compound; space group; method; result
Cl3InTl2; Cmmm; PBEsol; "unit cell volume 317.6 Å³; number of formula units Z 2"
B2 AgZn; -; LAK; "unit cell volume 33.80 Å³; number of formula units Z 1"
Ca2CdO3; P-3m1; r2SCAN; "unit cell volume 81.64 Å³; number of atoms in the cell 6; volume per atom 13.61 Å³"
Mg2O3Zn; Pmmm; rigid-ion Morse (force field); unit cell volume (Z = 2) 112.4 Å³
α-cristobalite GeO2; P41212; r2SCAN; "unit cell volume 176.2 Å³; number of formula units Z 4"
cassiterite (tin dioxide); -; PBE; "unit cell volume 75.71 Å³; number of atoms in the cell 6"
HgS2Sr; R-3m; HSE06; "unit cell volume (hexagonal axes) 410.3 Å³; number of atoms in the cell 12"
FeCrSi2; P21; MACE-MPA-0 (machine-learned potential); "unit cell volume 94.26 Å³; number of atoms in the cell 8"
Mg4SnTe5; I4/mmm; MACE-MPA-0 (machine-learned potential); "unit cell volume 561.4 Å³; number of formula units Z 2; volume per atom 28.07 Å³"
Be4Bi3Cs; P4/mmm; LDA; "unit cell volume 186.5 Å³; number of atoms in the cell 8"
B4Fe3Mn; Pmm2; r2SCAN; unit cell volume (Z = 1) 65.52 Å³
CaMgGe; Pnma; HSE06; "unit cell volume 279.6 Å³; number of atoms in the cell 12"
CuLuO2Y; I4mm; r2SCAN; "unit cell volume 169.7 Å³; number of formula units Z 2"
Ru2CoAgAl6; Amm2; r2SCAN+rVV10; "unit cell volume 273.4 Å³; number of formula units Z 2"
Al3PdTi2; R-3m; HSE06; "unit cell volume (hexagonal axes) 283.4 Å³; number of atoms in the cell 18"
TiTaAl6; Cmmm; PBEsol; "unit cell volume 249.5 Å³; number of formula units Z 2"
Al5Cr3Mn4O16; P2; r2SCAN; "unit cell volume 283.1 Å³; number of formula units Z 1; volume per atom 10.11 Å³"
FeNbP; F-43m; r2SCAN+rVV10; unit cell volume (12 atoms) 168.1 Å³
Al2KLiS4; P21; r2SCAN+rVV10; unit cell volume (16 atoms) 365.3 Å³
Ba2In2O5; Ima2; PBE; "unit cell volume (36 atoms) 643.1 Å³; volume per atom 17.86 Å³"
Al2LaO6Y; I-42m; SevenNet-l3i5 (machine-learned potential); "unit cell volume 215.5 Å³; number of atoms in the cell 20"
IGZO; R3m; SevenNet-l3i5 (machine-learned potential); "unit cell volume (hexagonal axes) 255.4 Å³; number of atoms in the cell 21"
ScNbO4; P21; PBE; "unit cell volume 133.8 Å³; number of atoms in the cell 12"
Cs2AgBiBr6; Fm-3m; r2SCAN; "unit cell volume (40 atoms) 1458 Å³; volume per atom 36.45 Å³"
HgGa2Se2; C2/m; PET-MAD-S 1.6 (machine-learned potential); "unit cell volume (10 atoms) 272.6 Å³; volume per atom 27.26 Å³"
NNbTaZr; P4mm; r2SCAN; "unit cell volume 123.3 Å³; number of formula units Z 2"
Ca2SrZn2; Cmmm; HSE06; "unit cell volume 329.9 Å³; number of atoms in the cell 10"
Cu3NiPt2; C2/m; r2SCAN; unit cell volume (Z = 2) 152.5 Å³
AlGa2InSe6; Cm; MACE-MPA-0 (machine-learned potential); "unit cell volume 491.8 Å³; number of atoms in the cell 20"
NaO6Pb2Sc; R3; PBEsol; unit cell volume (hexagonal axes, Z = 3) 400.3 Å³
CrLaLiO4; P4/nmm; PBE+U; "unit cell volume 167.6 Å³; number of atoms in the cell 14; volume per atom 11.97 Å³"
CdGaOs2Zn4; R-3m; LDA; unit cell volume (hexagonal axes, 24 atoms) 332.3 Å³